Simulation summary

| crystal | symmetry | theory | K<sub>0</sub> [GPa] |
|---|---|---|---|
| Co₂TbGe₂ | I4/mmm | r2SCAN | 124 |
| nickel cobalt vanadium oxide (NiCoV<sub>4</sub>O<sub>12</sub>) | P1 | r²SCAN+U | 104 |